Calculated properties

Rb₄AuO₄ [I4/m, #87]; HSE06; largest sphere-integrated Au moment magnitude 0.26 Bohr magnetons; largest sphere-integrated O moment magnitude 0.15 Bohr magnetons
Ti3PtC [Cmcm]; r2SCAN; minimum titanium–carbon bond distance d_min 2.11 Å; minimum titanium–platinum bond distance d_min 2.65 Å
Sc6Ge2P3Se [C2/m]; r2SCAN; N(EF) 0.26 per eV per atom
monoclinic Lu₂WO₆ (100) on top of cubic Si (110), coincidence cell 3; r2SCAN+rVV10 with HSE06 band edges; band offset VBM(film) − VBM(substrate) -3.80 eV; band offset CBM(film) − CBM(substrate) -0.171 eV
K₂ZnSb(SH)S₃ [P1̄, #2], missing Sb atom, at the chemical potentials of the host's decomposition phases; r2SCAN with HSE06 band edges (remark: further charges may be stable); charge-state -3 formation energy (EF at the VB maximum) 8.02 eV
holmia (Ho₂O₃) [C2/m, #12]; HSE06 (remark: 4f levels left out); calculated band gap 5.63 eV; vs experimental value: Ho2O3 (Ia-3): band gap 5.3 eV
NbMnRh2 [P4/mmm]; r2SCAN; net spin moment 0.96 Bohr magnetons per atom
layered hexagonal MgMoN₂; GW (G₀W₀@r2SCAN); calculated largest energy gap near the Fermi level 1.332 eV; calculated ε(lowest unoccupied) − ε(highest occupied) 1.332 eV